DFT results

According to r2SCAN+U+rVV10, Cl3INV (P-1) (at 300 K) has a cubic anharmonic force as a percentage of the harmonic force at classical thermal displacements of 16, a Γ_4ph as a percentage of Γ_total for heat-carrying phonons of 11 and an off-diagonal contribution to lattice thermal conductivity in percent of 9.

At the r2SCAN+rVV10 level, NaIn2As2 (C2/m) shows a magnetic moment per atom of 0.00 μB/atom.